Simulation summary

Compound, Space group, Method, Result
rhombohedral BiFe(BO3)2, "R-3, no. 148", HSE06, "volume of the conventional unit cell (hexagonal axes, Z = 3) 324.3 Å³"
orthorhombic MgFe5O8, "Imm2, no. 44", PBE+U, volume of the conventional unit cell (28 atoms) 315.0 Å³